crystal, space group, case, method, calculated electronic band gap [eV]
Si2GeSn, P3m1, "(11-20) surface, 4.1 Å film, hydrogen-capped", rVV10, 2.7
(C3H3N3)2(I2), P-1, -, r2SCAN+D4, 2.4
Cs2TeI2Cl4, C2/m, -, HSE, 2.5
Cl7 Nb3 Te1, P3m1, -, r2SCAN+rVV10, 0.9
Ar2 F6 P1 Tl1, Fm-3m, -, DD-RSH-CAM with spin-orbit coupling, 9.9
Cd1 F1 H1 Te1, P6cc, -, HSE, 1.6
Ge1 H6 K2 Sn1, Pmc2_1, -, G0W0 with spin-orbit coupling, 4.0
F2 O2 Rb1 V1, Amm2, -, r²SCAN, 2.2